[r²SCAN] ZnRhCoMn (space group No. 216): states at the Fermi level = 0.37 per eV per atom
[r²SCAN] Ni5Si3 (space group No. 65): states at the Fermi level = 0.40 per eV per atom